| crystal | symmetry | case | theory | formation energy per atom [eV/atom] |
|---|---|---|---|---|
| LaNbS4 | C2/c | - | DFT-r2SCAN | -1.6 |
| Na2Hf(OH)6 | R-3 | - | r2SCAN+rVV10 | -1.8 |
| KGaS2 (potassium gallium disulfide) | R-3m | - | DFT-r2SCAN | -1.0 |
| Ce2RuCN2 | Immm | - | DFT-r2SCAN | -1.0 |
| europium rhenium ruthenium boride (EuRe2Ru2B4) | P-4 | - | DFT-PBE | -0.3 |
| titanium vanadium boride (TiVB4) | Pmmm | nonmagnetic calculation | DFT-r2SCAN | -0.9 |
| intermetallic Li11Ga3 | R3m | - | DFT-PBE | -0.2 |
| K2Co(SeO3)2 | R-3m | - | r2SCAN+U | -1.5 |
| niobium sulfide (Nb5S) | Amm2 | - | DFT-PBE | -0.3 |
| Li3ClF6 | Cmmm | - | DFT-HSE06 | -1.9 |
| sodium lead sulfide (Na4PbS4) | P-42_1c | - | DFT-r2SCAN | -1.0 |
| vanadium tungsten carbide (VWC2) | R-3m | - | DFT-r2SCAN | -0.2 |
| lithium nickel chloride (Li6NiCl8) | Fm-3m | - | DFT-r2SCAN | -1.9 |
| lithium zinc silicide (Li4Zn3Si) | P-6m2 | - | r2SCAN+rVV10 | -0.2 |
| NbOBrF | C2 | - | r2SCAN+rVV10 | -2.3 |
| Li4SbTaO6 | C2 | - | DFT-PBE | -2.1 |